## tungsten mononitride (0001)/Ag2ZnSiS4(010) interface
r2SCAN+rVV10 with HSE06 band edges results
remark: this method failed a lab check: a barrier's change between two metals on one substrate
n-SBH: 0.810 eV
p-SBH: 2.17 eV

## AgZnF5 (P-1)
r²SCAN results
static relative permittivity: 10

## TaN (P63/mmc)
optB88-vdW results
D(E) averaged from about 0.4 eV below to about 0.4 eV above EF: 0.182 states/eV per atom

## BaB2C16 (C2/m)
r²SCAN results
bulk modulus K: 94 GPa

## AgInSnTe4 (I-4)
r2SCAN and r2SCAN+rVV10 results
refractive index for light polarized perpendicular to the c axis: 3.247
n (E ∥ c): 3.276

## SrMnIrO6 (P312), (0001) surface, ending in half a plane of Sr over 3 O
r2SCAN+U results
atom-projected moment m of the Mn atoms closest to the surface: 2.54 μ_B
atom-projected moment m of the Ir atoms closest to the surface: 1.06 μ_B

## ZnGaAlO4 (Imma), Eu on the Zn site (Eu_Zn)
r2SCAN with HSE06 band edges results
no. of unpaired electrons for defect charge +1: 6
no. of unpaired electrons for defect charge 0: 7

## Mg6Bi2N (Fm-3m)
r²SCAN results
elastic tensor component C11: 60.1 GPa
elastic tensor component C12: 48.9 GPa
elastic tensor component C44: 5.7 GPa

## iridium(111) on top of SrO-terminated cubic perovskite-structured strontium titanate (001)
r2SCAN+rVV10 with HSE06 band edges results
remark: the interface didn't stay intact
n-SBH: 1.72 eV

## K3PdH5 (P4/mbm)
r²SCAN results
effective mass of electrons: 1.10 m_e

## Ba2AgAl3 (Cm)
r²SCAN results
unscreened plasma energy of the conduction electrons: 3.08 eV
minimum Drude plasma frequency over polarization directions: 1.86 eV
lowest bulk plasmon energy: 9.98 eV
solar-weighted absorptance of an optically thick sample: 48 %
T_lum (film thickness 10 nm): 31 %
width of the hyperbolic frequency range: 0.00 eV

## Sc5MgGa4 (P4/mmm)
r²SCAN results
elastic shear modulus: 37.4 GPa
Young's modulus: 96.1 GPa
Poisson's ratio ν: 0.28
ρ_calc: 4.51 g/cm^3
bulk modulus of elasticity: 74.0 GPa
universal anisotropy factor AU: 4.3